Simulation summary

- C12H11ClN4O2Pd (space group C2/m): r2SCAN+rVV10 volume 10 Å³ per atom